Simulation summary

## WCaBa2O6 (space group I4/m, tetragonal), lanthanum substitutional on calcium
r2SCAN with HSE06 band edges results
remark: further charges may be stable
no-phonon line energy for hole trapping by the defect in charge state 0: 3.93 eV
Franck-Condon shift d_FC for capture of a hole by a center of charge 0: 0.77 eV
mean phonon energy of the q → q + 1 hole-capture transition with q = 0: 83 meV
S (Huang–Rhys, lower bound) for h⁺ capture at q = 0: 9.3
classical energy barrier for hole capture by multiphonon emission at charge 0: 3.24 eV
E_em (radiative h⁺ capture, initial charge 0): 3.16 eV

## AlGa2In2As5 (space group I-4m2, tetragonal), -1.6% biaxial strain in the (001) plane
PET-OMat-S (machine-learned potential) results
strain energy E_s: 3.624 meV atom⁻¹
half-trace of the in-plane stress tensor (compression negative): -1.408 GPa

## FeBi3O6 (space group Cmc2_1, orthorhombic)
HSE06 hybrid DFT results
mean AM spin splitting at the HSE06 level: 0.028 eV

## AuPdTi6 (space group Pm-3, cubic)
r2SCAN meta-GGA results
mean Ti Bader volume: 12.9 Å3
mean Pd Bader volume: 25.9 Å3
mean Au Bader volume: 27.4 Å3

## Cu2MgSiSe3S (space group Cm), at 300 K
r2SCAN meta-GGA results
frequency below which phonons contribute 50% of κ_L: 31 cm⁻¹
frequency below which phonons contribute 90% of κ_L: 68 cm⁻¹

## Rh3Mn2In (space group P4/mmm, tetragonal), -0.8% uniaxial strain along [001]
PBEsol+DMFT results
largest paramagnetic-state d-shell local moment at long times: 3.821 Bohr magnetons
largest instantaneous d-shell magnetic moment: 3.948 Bohr magnetons

## Na8Sb2S (space group C2/m, monoclinic)
r2SCAN+rVV10 results
modulus of the sulfur nuclear quadrupole coupling e²Qq/h: 3.69 MHz
maximum sulfur nuclear quadrupole resonance (NQR) frequency: 1.89 MHz

## In2Co2Ir2ZrHf (space group P-4m2, tetragonal), -0.8% biaxial strain in the (001) plane
DFT (PBEsol) results
a-axis length: 4.446 angstrom
c lattice constant: 6.419 angstrom
ρ_calc: 13.11 g/cm^3
mean NN distance: 2.737 angstrom
shortest bond length from In to its first coordination sphere: 2.732 angstrom
longest In–neighbour distance in the first coordination sphere: 2.752 angstrom

## IrInBiO6 (space group P-31c, trigonal)
r2SCAN meta-GGA results
bulk/shear modulus ratio: 2.18
speed of longitudinal sound waves: 4.80 km/s
transverse wave speed c_T: 2.56 km/s
average sound velocity: 2.86 km/s
Θ_D: 359 K
κ_ph,min: 0.98 W m-1 K-1

## Sn2Hf (space group Cmcm, orthorhombic), -0.75% biaxial strain in the (001) plane
DFT (PBEsol) results
volume per atom: 22 Å³ per atom

## Np3ZnTl2O12 (space group C2/m, monoclinic)
r2SCAN meta-GGA results
formation energy: -2.3 eV/atom

## Fe3Zn5 (space group Cmmm)
r2SCAN meta-GGA results
modulus of rigidity: 55.2 GPa
Young's modulus E: 144 GPa
Poisson's coefficient ν: 0.31
ρ_calc: 8.01 g/cm^3
bulk modulus (K): 126 GPa
universal elastic anisotropy (A_U): 2.5

## NiBiSr2O6 (space group I4/m, tetragonal)
r2SCAN+U results
Bi 6s orbital occupancy per atom: 1.0
occupied Bi 6s band centre relative to the VBM: -9.40 eV
Bi 6p orbital occupancy per atom: 1.1
occupied Bi 6p band centre relative to the VBM: -4.57 eV
Ni 3d orbital occupancy per atom: 8.0
occupied Ni 3d band centre relative to the VBM: -3.65 eV

## I41/amd Sn(100) on P-6m2 NbN(10-10)
r2SCAN+rVV10 results
work of separation (WoS): 1.11 J m⁻²
shortest distance across the interface: 2.30 angstrom
Φ(film) − Φ(substrate): -1.49 eV

## AlN, oxygen substitutional on nitrogen neighboring an aluminum monovacancy
PBE0 results
remark: v_Al can rearrange into a lower defect
binding energy E_b (O_N^• + V_Al^× → (O_N-V_Al)^•, > 0 is attractive): 1.32 eV
binding energy E_b (O_N^• + V_Al′ → (O_N-V_Al)^×, > 0 is attractive): 2.15 eV
binding energy E_b (O_N^• + V_Al′′ → (O_N-V_Al)′, > 0 is attractive): 2.60 eV
binding energy E_b (O_N^• + V_Al′′′ → (O_N-V_Al)′′, > 0 is attractive): 3.02 eV

## BiSeO (space group I4/mmm)
DFT-LDA results
bulk modulus B_0: 84 GPa